{"compound": "Fe2NiAl", "space_group": "Immm", "method": "r²SCAN", "field gradient Vzz (Fe) [×10²¹ V/m²]": 4.89, "field gradient's asymmetry (Fe)": 0.13, "field gradient Vzz (Ni) [×10²¹ V/m²]": -1.90, "field gradient's asymmetry (Ni)": 0.35, "quadrupole coupling size (Ni) [MHz]": 7.43, "highest NQR line (Ni) [MHz]": 3.79}
{"compound": "Yb2CdO2(SO4)", "space_group": "P-1", "method": "r²SCAN", "field gradient Vzz (Cd) [×10²¹ V/m²]": 20.6, "field gradient's asymmetry (Cd)": 0.16, "field gradient Vzz (S) [×10²¹ V/m²]": 1.98, "field gradient's asymmetry (S)": 0.99, "quadrupole coupling size (S) [MHz]": 3.32, "highest NQR line (S) [MHz]": 1.91}